Calculated properties

- Mg5Au4Al (space group P4/mmm, #123): DFT-r2SCAN cell volume (Z = 1) 177.5 Å³, volume per atom 17.75 Å³
- Hf2ZrTiO8 (space group P-4m2, #115): rSCAN cell volume 159.7 Å³, number of formula units Z 1
- GeSiO4 (space group P21, #4): DFT-PBEsol cell volume 176.3 Å³, number of formula units Z 2
- B2 ScPt (space group Pm-3m, #221): DFT-r2SCAN cell volume 35.48 Å³, number of atoms in the cell 2
- Sc6Si10O29 (space group C2, #5): DFT-r2SCAN cell volume (90 atoms) 1033 Å³
- CuAl7 (space group Fm-3m, #225): DFT-r2SCAN cell volume (32 atoms) 488.6 Å³
- WPO5 (space group C2/c, #15): DFT-HSE06 cell volume 360.4 Å³, number of atoms in the cell 28, volume per atom 12.87 Å³
- MoPd2 (space group I4/mmm, #139): DFT-PBEsol cell volume (Z = 2) 88.85 Å³
- ZrMoO4 (space group P2/c): r2SCAN+U cell volume 145.0 Å³, number of formula units Z 2, volume per atom 12.08 Å³
- Ba2Pt2Zn (space group Immm, #71): DFT-r2SCAN cell volume 260.2 Å³, number of formula units Z 2
- CsKLaBiS4 (space group P2/m, #10): mBEEF cell volume 245.5 Å³, number of formula units Z 1
- In2BN3 (space group Cmc21, #36): PET-OMAD-S+D3(BJ) (machine-learned potential) cell volume 267.4 Å³, number of formula units Z 4, volume per atom 11.14 Å³
- In6O8(O2) (space group P21/c, #14): DFT-r2SCAN cell volume 797.4 Å³, number of atoms in the cell 64
- YCuGa (space group C2/m): HSE12s+SOC cell volume (12 atoms) 232.7 Å³
- SnCdO2 (space group P4mm, #99): PBE+D3(BJ) cell volume (Z = 1) 68.11 Å³
- HfTe2 (space group I4/mmm, #139): SCAN+rVV10 cell volume 301.6 Å³, number of atoms in the cell 12
- rock salt YN (space group Fm-3m, #225): r2SCAN+rVV10 cell volume (Z = 4) 116.5 Å³, volume per atom 14.57 Å³
- Sn2Cu5Te7 (space group C2): DFT-PBEsol cell volume (28 atoms) 764.6 Å³, volume per atom 27.31 Å³
- cubic SrF2 (space group Fm-3m): PBE+D3 cell volume (Z = 4) 201.5 Å³, volume per atom 16.79 Å³
- ZrSiO4 (space group Cmmm, #65): LDA+U cell volume 120.5 Å³, number of formula units Z 2, volume per atom 10.05 Å³
- MgS (space group P42/mnm, #136): PET-MAD-S 1.6+D3(BJ) (machine-learned potential) cell volume (Z = 4) 186.5 Å³, volume per atom 23.31 Å³
- BaN (space group C2/m, #12): r2SCAN+rVV10 cell volume (Z = 8) 383.7 Å³, volume per atom 23.98 Å³
- AgInSn2 (space group P-6m2, #187): DFT-r2SCAN cell volume (Z = 2) 208.3 Å³
- MgYAlPb2 (space group P3m1): DFT-PBEsol cell volume 133.4 Å³, number of atoms in the cell 5